First-principles data

Task: estimate the DFT (PBEsol) result for Sn4SeTe3 in Pmmm.
Answer: lowest zone-centre optic mode frequency (negative when imaginary) -55.58 cm-1

Task: estimate the r2SCAN meta-GGA result for In2PtBa6O in Fm-3m.
Answer: electronic density of states N(EF) with SO coupling 0.53 per eV per atom

Q: What does r2SCAN+rVV10 give for LiCsSiAs2 in Cmme?
A: The a-axis hole mass mh,a is 0.39 m₀, the effective hole mass parallel to b is 1.3 m₀ and the c-axis hole mass mh,c is 3.0 m₀.

Q: What does r2SCAN meta-GGA give for NiFe2TaTi2As3 in I-4m2?
A: The net spin moment is 0.00 μ_B/atom.

Task: estimate the HSE06 + SOC result for electrons in α-ZnK2Br4.
Answer: thermoelectric power (TEP) at 600 K with doping of 1e+18 per cubic centimetre -457 μV K⁻¹, thermoelectric power (TEP) at 600 K with doping of 1e+19 per cubic centimetre -263 μV K⁻¹ and thermoelectric power (TEP) at 600 K with doping of 1e+20 per cubic centimetre -100 μV K⁻¹

Task: estimate the r2SCAN meta-GGA result for AlVNb in Imma (remark: The state that began with all its spins parallel has lost its moments, and lies 11 meV per spin above this order in r2SCAN, which is far less than parallel spins do in the model. So its spins don't follow the model, and none of these values can be relied on).
Answer: asymptotic Curie temperature -319 K

Task: estimate the r2SCAN meta-GGA result for BeSeO4 in I-4.
Answer: net spin moment 0.00 μ_B/atom

Task: estimate the r2SCAN + SOC result for wurtzite CdTe in P63mc (remark: The undoped crystal's own electrons and holes change the coefficient by 10 μV/K or more up to 10¹⁸ per cm³ at 900 K, and the second set's often at heavier doping and lower temperature too. Those values hang on the gap, and on giving electrons and holes the same relaxation time. r2SCAN usually makes a gap too narrow. HSE06 gives these bands a gap of 1.32 eV).
Answer: intrinsic electron or hole concentration at 600 K 6e+14 per cm³ and intrinsic electron or hole concentration at 900 K 3.2e+16 per cm³

Task: estimate the r2SCAN meta-GGA result for Lu8Te in P-62m.
Answer: average QTAIM atomic volume of Lu 27.4 Å³ and average QTAIM atomic volume of Te 36.4 Å³

Task: estimate the r2SCAN meta-GGA result for Cu2Mg2Ba in I4/mmm.
Answer: lowest zone-centre optic mode frequency (negative when imaginary) 94.43 cm-1

Q: What does r2SCAN meta-GGA give for LiScAs2O7 in C2?
A: The maximum clamped-ion Pockels coefficient is 0.64 pm/V.

Task: estimate the r2SCAN meta-GGA result for NbAg3O4 in C2/c.
Answer: E_above_hull 54 meV per atom, cohesive energy (E_coh) 4.61 eV per atom and density 6.47 g/cm3

Q: What does r2SCAN+D3(BJ)-ATM give for the neutral La vacancy (VLa) (site 2 of 4) in H-type La2Si2O7 (supercell size: 44 atoms, reference: pure elements)?
A: The defect formation enthalpy ΔHf is 15.32 eV.

Q: What does r2SCAN meta-GGA give for triclinic CaGe2O5?
A: The average electron effective mass is 0.37 m₀.

Task: estimate the HSE06, on the structure from r2SCAN+U result for V2TiO6 in Pmn21.
Answer: high-frequency relative permittivity 6.51

Q: What does r2SCAN meta-GGA give for Ga3HfY in Cmcm?
A: The atomic volume is 19.8 Å^3/atom.

Q: What does HSE06 + SOC give for CuScHfS4 in Imma?
A: The undoped Seebeck coefficient at 600 K is -202 μV K⁻¹ and the undoped Seebeck coefficient at 900 K is -114 μV K⁻¹.

Q: What does r2SCAN meta-GGA give for In5Co2Mg in P42/m?
A: The net spin moment is 0.12 μ_B/atom.

Task: estimate the r2SCAN+rVV10 result for AgCrP2Se6 in C2 (at 300 K).
Answer: lattice component of thermal conductivity (κl) 0.89 W m-1 K-1, κL (isotopically pure) 0.90 W m-1 K-1, lattice thermal conductivity including grain-boundary scattering (100 nm grains) 0.62 W m-1 K-1, lattice contribution to the thermal diffusivity 0.55 mm²/s, CV/V 1.62 MJ/(m³ K) and Cv-weighted anharmonic phonon linewidth as % of frequency 5.9

Task: estimate the rev-vdW-DF2 result for 2H-MoTe2 (ε = +1% along [11-20], all other strain components zero).
Answer: lowest zone-centre optic mode frequency (negative when imaginary) 24.09 cm-1

Q: What does SevenNet-l3i5+D3(BJ) (machine-learned potential) give for Ca2Sr3BaO6 in C2/m (remark: doubtful: the cell and its end members may not have kept one structure)?
A: The E_mix (ref. SrCaO2 and BaSrO2, both P4/mmm) is 5.803 meV per atom.

Task: estimate the r2SCAN+rVV10 result for PuFeRbSe3 in P21/m.
Answer: average QTAIM atomic volume of Rb 28.0 Å³, average QTAIM atomic volume of Fe 13.7 Å³, average QTAIM atomic volume of Pu 21.2 Å³ and average QTAIM atomic volume of Se 36.6 Å³

Q: What does r2SCAN meta-GGA give for chantalite (CaAl2SiO8H4)?
A: The phonon free energy Fph(50 K) is 144 meV per atom, the phonon free energy Fph(100 K) is 144 meV per atom, the phonon free energy Fph(200 K) is 139 meV per atom, the phonon free energy Fph(298 K) is 130 meV per atom, the phonon free energy Fph(600 K) is 74 meV per atom and the phonon free energy Fph(1000 K) is -48 meV per atom.

Task: estimate the r2SCAN+rVV10 result for RhZr2Te4 in C2/m.
Answer: Rh–Te nearest-neighbor distance 2.72 Å and Zr–Te nearest-neighbor distance 2.88 Å